First-principles data

compound  method  ideal work of separation (W<sub>sep</sub>) [J m-2]  minimum atom–atom distance between film and substrate [Å]  ΔΦ (ZrN relative to Au) [eV]
cubic ZrN(100) deposited on face-centered cubic Au(100)  r2SCAN+rVV10  2.23  2.79  -3.01